DFT results

r2SCAN predicts that Rb2AmTe3O12 in R-3m has a sizes of spin moments (with spin-orbit coupling, Am) of 4.38 μB.